Calculated properties

crystal	space group	method	remark	result
SnMoO₄	P2₁/c	r2SCAN	-	volume of the unit cell (24 atoms) 277.2 Å³
Pd4InSn2Sb	Pmm2	PET-OMat-S (machine-learned potential)	-	volume of the unit cell 155.8 Å³; number of atoms in the cell 8; volume per atom 19.47 Å³
LaMnCoGe₂	I-4m2	r2SCAN	doubtful	volume of the unit cell 184.8 Å³; number of atoms in the cell 10; volume per atom 18.48 Å³
SrCaAu₂Sn₂	P-3m1	SevenNet-0 (machine-learned potential)	-	volume of the unit cell 158.6 Å³; number of atoms in the cell 6
TaMoSe₃Te	P3m1	rev-vdW-DF2	-	volume of the unit cell 269.4 Å³; number of formula units Z 2
ZrGa	Pnma	LDA	-	volume of the unit cell 146.3 Å³; number of atoms in the cell 8; volume per atom 18.29 Å³
Pt₃Cu₄	R3m	PBEsol	-	volume of the unit cell (hexagonal axes, 21 atoms) 276.8 Å³
Li₂SnSb₂	I-42d	r2SCAN	-	volume of the unit cell (Z = 4) 579.4 Å³